[DFT-r2SCAN] KAgSe (space group P4/nmm): net moment per formula unit = 0.00 μB